First-principles data

Formula	Symmetry	Theory	Remark	net magnetic moment [μB per formula unit]
La₃TiAs₅	P6₃/mcm	DFT-PBE	-	0.00
CrCu₃Te₂Se₂	Cmm2	DFT-HSE06	another spin order may be lower	1.02
Cs₂LaPuO₆	Fm-3m	r2SCAN+U	-	0.00
Ti₃CO₃	P2₁/m	DFT-r2SCAN	-	0.00